First-principles data

| crystal | space group | functional | enthalpy of formation [eV per atom] |
|---|---|---|---|
| InGaSSe | R3m | r2SCAN+D3(BJ) | -0.70 |
| PbSbS<sub>2</sub>F | C2/m, no. 12 | HSE06+D3 | -0.95 |